{"formula": "Mn2NiZnC", "sg": "P4/mmm, #123", "xc": "PET-OMat-S (machine-learned potential)", "mean atomic volume [Å^3/atom]": 11.1}